## Zr2NbN3 (space group P-3m1)
PBE results
conventional cell volume (Z = 1): 69.93 Å³

## In2Al5N4As3 (space group Cm)
HSE06 results
unit-cell volume (Z = 2): 447.7 Å³

## trigonal Sr₂Ag₆In (space group P3̄m1, trigonal)
PET-MAD-S 1.6 (machine-learned potential) results
conventional cell volume (9 atoms): 208.8 Å³

## cubic Ru₂₁B₆Sn₂ (space group Fm3̄m, cubic)
r²SCAN results
unit cell volume (116 atoms): 1455 Å³

## orthorhombic CsPtWO₆ (space group Imma, orthorhombic)
r²SCAN results
unit-cell volume: 536.8 Å³
number of formula units Z: 4
volume per atom: 14.91 Å³

## orthorhombic Ta₅Al (space group Cmmm, orthorhombic)
HISS results
cell volume (12 atoms): 212.0 Å³

## orthorhombic YPt₂Au₃ (space group Imm2, orthorhombic)
r2SCAN+SOC results
conventional cell volume: 221.5 Å³
number of formula units Z: 2

## tetragonal Li₂Ag₉Te₂ (space group P4̄m2, tetragonal)
r²SCAN results
volume of the conventional unit cell (Z = 2): 539.8 Å³
volume per atom: 20.76 Å³

## InGa4Sb2As3 (space group Imm2)
PET-OMat-S (machine-learned potential) results
conventional cell volume: 547.9 Å³
number of formula units Z: 2
volume per atom: 27.39 Å³

## orthorhombic Ba₃HBr₅ (space group Amm2, orthorhombic)
r2SCAN+rVV10 results
volume of the conventional unit cell (18 atoms): 549.9 Å³

## tetragonal titanium dioxide (TiO₂) (space group I4/m, tetragonal)
PBE results
cell volume V (Z = 8): 292.1 Å³

## tetragonal Co₃Ni (space group I4/mmm, tetragonal)
PBEsol results
unit cell volume (Z = 2): 83.24 Å³
volume per atom: 10.40 Å³

## tetragonal MgAg₂GeTe₄ (space group I4̄2m, tetragonal)
SevenNet-l3i5 (machine-learned potential) results
volume of the conventional unit cell: 528.1 Å³
number of formula units Z: 2
volume per atom: 33.01 Å³

## orthorhombic Ba₂SrCaO₈ (space group Immm, orthorhombic)
SevenNet-0 (machine-learned potential) results
unit-cell volume (24 atoms): 374.3 Å³

## cubic Cs₂KAlCl₆ (space group Fm3̄m, cubic)
PBEsol results
unit cell volume (Z = 4): 1175 Å³
volume per atom: 29.37 Å³

## orthorhombic CoTe₅ (space group Cmmm, orthorhombic)
PBEsol results
cell volume V: 328.9 Å³
number of formula units Z: 2
volume per atom: 27.41 Å³

## rhombohedral Ga₄BAs₅ (space group R3m, rhombohedral)
r2SCAN+D4 results
volume of the conventional unit cell (hexagonal axes, 30 atoms): 620.9 Å³

## AsS2 (space group C2/m)
HSE06+D3(BJ) results
volume of the conventional unit cell: 481.0 Å³
number of formula units Z: 8

## hexagonal SiGe (space group P6₃/mmc, hexagonal)
r²SCAN results
unit cell volume: 71.43 Å³
number of formula units Z: 2

## orthorhombic Tl₂Pd₃Se₄ (space group Fmmm, orthorhombic)
r²SCAN results
cell volume (36 atoms): 889.5 Å³
volume per atom: 24.71 Å³

## monoclinic BiSbSe₃ (space group Cm, monoclinic)
PBEsol results
unit cell volume (Z = 8): 1178 Å³

## trigonal HfNbSe₄ (space group P3̄m1, trigonal)
rVV10 results
unit cell volume: 290.8 Å³
number of atoms in the cell: 12
volume per atom: 24.23 Å³

## tetragonal Na₂ScRuO₆ (space group I4/mmm, tetragonal)
PBEsol results
volume of the unit cell (20 atoms): 239.2 Å³

## TlSbS2 (space group P21/c)
r²SCAN results
cell volume V (Z = 4): 437.0 Å³